First-principles data

With HSE06, we obtain for a random solid solution of CdSn0.1Si0.9P2 [I-42d, tetragonal] a conduction band edge near k = (0.21, 0, 1) relative to the VBM of 2.23 eV. With HSE06, we obtain for a random solid solution of Ga0.244Al0.756Sb [F-43m, cubic] a L-valley energy gap measured from the VBM of 1.66 eV and a conduction band edge near k = (0.39, 0.39, 0.39) relative to the VBM of 1.70 eV. Calculations on a random solid solution of GeS0.25Se0.75 [Pnma, orthorhombic] with HSE06 yield a conduction band edge near k = (0, 0.36, 0) relative to the VBM of 1.49 eV, a conduction band edge near k = (0, 0.48, 0.09) relative to the VBM of 1.53 eV and a conduction band edge near k = (0, 0.38, 0.22) relative to the VBM of 1.54 eV.